DFT results

## Al0.0625Ga0.9375N/Al0.9375Ga0.0625N heterojunction (substrate: AlN(0001))
HSE06 + spin-orbit coupling results
remark: this method failed a lab check: barrier for holes
E_v(Al0.0625Ga0.9375N) - E_v(Al0.9375Ga0.0625N): 0.806 eV

## Ge0.96875Sn0.03125/AlAs0.8125Sb0.1875 on GaAs(110)
HSE06 + spin-orbit coupling results
E_v(Ge0.96875Sn0.03125) - E_v(AlAs0.8125Sb0.1875): 0.900 eV
calculated E_g(Ge0.96875Sn0.03125): 0.579 eV
calculated E_g(AlAs0.8125Sb0.1875): 1.402 eV

## KNb0.75Sb0.25O3/KTaO3 heterojunction (substrate: KNb0.75Sb0.25O3(001))
a dielectric-dependent hybrid + spin-orbit coupling results
E_v(KNb0.75Sb0.25O3) - E_v(KTaO3): 0.002 eV
calculated E_g(KNb0.75Sb0.25O3): 3.199 eV
calculated E_g(KTaO3): 3.777 eV